Ce4PaO10 [I4/m] | r2SCAN | total magnetic moment per atom 0.1 Bohr magnetons per atom
trigonal TiNbNH [P3m1] | r2SCAN | total magnetic moment per atom 0.0 Bohr magnetons per atom